Simulation summary

- CdZnSeS (R3m): DFT-r2SCAN electronic part of the relative permittivity (ε$_{el}$) 6.12, ionic contribution to the dielectric constant 3.83, refractive index n 2.47, birefringence 0.027, reflectance R (hν < E$_g$) 0.180, electronic dipole polarizability 14.4 Å³ per formula unit
- Mn(BH$_4$)$_2$ (P-4n2): DFT-HSE06 electronic part of the relative permittivity (ε$_{el}$) 2.97, refractive index n 1.72, birefringence 0.029, reflectance R (hν < E$_g$) 0.071, electronic dipole polarizability 8.63 Å³ per formula unit
- CoSi(BO$_3$)$_2$ (R-3): r2SCAN+U and HSE06 electronic part of the relative permittivity (ε$_{el}$) 3.28, ionic contribution to the dielectric constant 5.03, refractive index n 1.81, birefringence 0.083, reflectance R (hν < E$_g$) 0.083, electronic dipole polarizability 8.48 Å³ per formula unit
- Si$_5$O(PO$_4$)$_6$ (R-3): DFT-r2SCAN electronic part of the relative permittivity (ε$_{el}$) 2.43, ionic contribution to the dielectric constant 2.81, refractive index n 1.56, birefringence 0.026, reflectance R (hν < E$_g$) 0.048, electronic dipole polarizability 33.3 Å³ per formula unit
- BaMnO3 (P63cm): r2SCAN+U and HSE06 electronic part of the relative permittivity (ε$_{el}$) 4.52, ionic contribution to the dielectric constant 18.8, refractive index n 2.13, birefringence 0.494, reflectance R (hν < E$_g$) 0.130, electronic dipole polarizability 8.89 Å³ per formula unit
- InTiNbO$_6$ (P-31c): DFT-r2SCAN (remark: has imaginary modes) electronic part of the relative permittivity (ε$_{el}$) 5.32, refractive index n 2.31, birefringence 0.329, reflectance R (hν < E$_g$) 0.156, electronic dipole polarizability 14.7 Å³ per formula unit, max. polar LO freq. 748 cm^-1
- Eu2Si5N8 (Pmn21): r2SCAN and HSE06 (remark: has imaginary modes) electronic part of the relative permittivity (ε$_{el}$) 4.58, ionic contribution to the dielectric constant 10.5, refractive index n 2.14, birefringence 0.027, reflectance R (hν < E$_g$) 0.132, electronic dipole polarizability 23.5 Å³ per formula unit
- GaTe (R-3m): DFT-HSE06 electronic part of the relative permittivity (ε$_{el}$) 8.31, refractive index n 2.88, birefringence 0.384, reflectance R (hν < E$_g$) 0.235, electronic dipole polarizability 10.3 Å³ per formula unit [observed: GaTe (C2/m): electronic permittivity 6.2]
- BaMgO$_2$ (P3$_1$21): r2SCAN0 electronic part of the relative permittivity (ε$_{el}$) 3.13, minimum optical phonon frequency at q = 0 88 cm^-1, maximum zone-center phonon frequency with LO-TO splitting 691 cm^-1
- Cr$_2$ZrO$_8$ (Pmn2$_1$): DFT-r2SCAN electronic part of the relative permittivity (ε$_{el}$) 3.72, ionic contribution to the dielectric constant 10.4, refractive index n 1.93, birefringence 0.125, reflectance R (hν < E$_g$) 0.100, electronic dipole polarizability 21.6 Å³ per formula unit
- MgZnSe2 (P-4m2): r2SCAN and r2SCAN+rVV10 electronic part of the relative permittivity (ε$_{el}$) 5.22, ionic contribution to the dielectric constant 2.74, refractive index n 2.28, birefringence 0.031, reflectance R (hν < E$_g$) 0.153, electronic dipole polarizability 13.5 Å³ per formula unit
- Ca2MgFeSi4O12 (C2): r2SCAN+U and HSE06 electronic part of the relative permittivity (ε$_{el}$) 2.89, ionic contribution to the dielectric constant 5.85, refractive index n 1.70, birefringence 0.031, reflectance R (hν < E$_g$) 0.067, electronic dipole polarizability 20.6 Å³ per formula unit
- RuSi$_2$ (Cmce): DFT-r2SCAN electronic part of the relative permittivity (ε$_{el}$) 17.9, ionic contribution to the dielectric constant 16.5, refractive index n 4.23, birefringence 0.132, reflectance R (hν < E$_g$) 0.381, electronic dipole polarizability 8.47 Å³ per formula unit
- Ag$_2$HgI$_4$ (P-42m): DFT-HSE06 electronic part of the relative permittivity (ε$_{el}$) 4.82, refractive index n 2.20, birefringence 0.022, reflectance R (hν < E$_g$) 0.140, electronic dipole polarizability 34.3 Å³ per formula unit
- C$_4$H$_{12}$O$_{14}$P$_2$Zn (P-1): r2SCAN and r2SCAN+rVV10 electronic part of the relative permittivity (ε$_{el}$) 2.41, ionic contribution to the dielectric constant 2.15, refractive index n 1.55, birefringence 0.082, reflectance R (hν < E$_g$) 0.047, electronic dipole polarizability 23.0 Å³ per formula unit
- BaGeF$_6$ (R-3m): DFT-HSE06 electronic part of the relative permittivity (ε$_{el}$) 2.20, refractive index n 1.48, birefringence 0.024, reflectance R (hν < E$_g$) 0.038, electronic dipole polarizability 7.53 Å³ per formula unit